LaBi$_{2}$ [Cmce]
functional: DFT-r2SCAN
volume of the conventional unit cell: 806.6 Å³
number of atoms in the cell: 24
volume per atom: 33.61 Å³